Simulation summary

1. RbSmMgS3 (space group P2_1/m, No. 11), Sm 3d core level, reference: fcc samarium, in space group 225: DFT (r2SCAN) core-level shift 0.37 eV, ΔBE (initial-state contribution) -1.45 eV, screening contribution to the core-level shift 1.82 eV
2. BaAgSeF (space group P4/nmm, No. 129), F 1s core level, reference: LiF, in space group 225: DFT (r2SCAN) core-level shift 2.50 eV, ΔBE (initial-state contribution) 4.11 eV, screening contribution to the core-level shift -1.61 eV
3. Ho3Tl5 (space group Cmcm, No. 63), Ho 3d core level, reference: holmium, in space group 194: DFT (r2SCAN) core-level shift 0.86 eV, ΔBE (initial-state contribution) 0.87 eV, screening contribution to the core-level shift -0.01 eV